First-principles data

| crystal | symmetry | case | method | result |
|---|---|---|---|---|
| Cd2Hg2Zn4SeS7 | Pm | +3% shear strain between [010] and [001] | r2SCAN meta-GGA | directional harmonic mean hole mass ⟨1/m_h*⟩⁻¹ 0.356 m_e; elastic strain energy 1.092 meV atom⁻¹; shearing stress 0.497 GPa |
| FeTa3(PO4)6 | R3, no. 146 | - | r²SCAN+U and HSE06 | high-frequency dielectric constant 2.97; ionic dielectric constant ε_ion 6.64; index of refraction (n) 1.72; birefringence 0.027; optical reflectivity at photon energies below E_g 0.071; electronic part of the polarisability (α_el) 45.4 Å³ per formula unit |
| Ba2Mg(BO3)2 | R-3m, no. 166 | Mg vacancy | r²SCAN with HSE06 band edges | (-1/-2) defect level above the top of the valence band 1.39 eV; (-1/-2) defect level below the bottom of the conduction band 5.21 eV |
| RaAgSF | P4/nmm | (100) surface, 8.6 Å film | DFT (PBEsol) | E_vac − E_CBM 2.52 eV |